Simulation summary

A 2D form of ordered MoSe₀.₅S₀.₅Te was studied in LDA (VWN) (remark: doubtful: it includes the strain energy of another functional's geometry), where its alloy formation energy referenced to the corresponding MoSTe and MoSeTe sheets equals -2.890 meV/atom.